Calculations on InAg2 (space group C2/c) with r²SCAN yield a Re(ε) at 633 nm of -15 and an imaginary dielectric function ε2(633 nm) of 15.